When Cd3ZnSe4 (I-42m) is calculated with hybrid DFT (HSE06), the unit cell volume is 438.6 Å³ and the number of atoms in the cell is 16. When trigonal NaKO (P3m1, no. 156) is calculated with hybrid DFT (HSE06), the unit cell volume (3 atoms) is 58.04 Å³. When tetragonal V$_2$LaSi$_2$C (P4/mmm, no. 123) is calculated with MACE-MPA-0 (machine-learned potential), the unit cell volume is 93.48 Å³ and the number of atoms in the cell is 6. When monoclinic In$_2$ZnSeS$_3$ (Cm, no. 8) is calculated with DFT (PBEsol), the unit cell volume is 340.6 Å³, the number of atoms in the cell is 14 and the volume per atom is 24.33 Å³. When orthorhombic Sr$_2$ZnO$_6$S (Pca2$_1$, no. 29) is calculated with DFT (r2SCAN), the unit cell volume is 580.8 Å³ and the number of atoms in the cell is 40. When tetragonal Te (P4$_1$, no. 76) is calculated with r²SCAN+D3(BJ), the unit cell volume (4 atoms) is 139.9 Å³. We ran DFT (r2SCAN) on Sc5Pd4Au (P4/mmm) and found that its unit cell volume (10 atoms) is 181.7 Å³ and its volume per atom is 18.17 Å³. We ran DFT (r2SCAN) on AlB2-type HfB$_2$ (P6/mmm, no. 191) and found that its unit cell volume (3 atoms) is 29.57 Å³. We ran PET-OMAD-S (machine-learned potential) on monoclinic AlGaS$_3$ (Cc, no. 9) and found that its unit cell volume (Z = 4) is 425.9 Å³. When tetragonal ZrMn$_5$Si$_8$O$_{24}$ (P4/nbm, no. 125) is calculated with r²SCAN+U, the unit cell volume is 817.8 Å³ and the number of atoms in the cell is 76. When orthorhombic AuNbTiZr (Cmm2, no. 35) is calculated with hybrid DFT (HSE06), the unit cell volume is 147.7 Å³ and the number of formula units Z is 2. We ran DFT (r2SCAN) on cubic BiAuLa (F$\bar{4}$3m, no. 216) and found that its unit cell volume (12 atoms) is 361.8 Å³. When rhombohedral NbAgO$_3$ (R3c, no. 161) is calculated with r²SCAN+rVV10, the unit cell volume (hexagonal axes) is 363.6 Å³ and the number of atoms in the cell is 30. We ran DFT (r2SCAN) on tetragonal TaHfC$_2$ (P4/mmm, no. 123) and found that its unit cell volume (Z = 1) is 46.83 Å³. When tetragonal TiHfMg$_2$O$_6$ (P4/mmm, no. 123) is calculated with DFT (PBEsol), the unit cell volume is 120.8 Å³ and the number of atoms in the cell is 10. When ZrPt5Al (P4/mmm) is calculated with DFT (r2SCAN), the unit cell volume is 113.7 Å³, the number of formula units Z is 1 and the volume per atom is 16.24 Å³.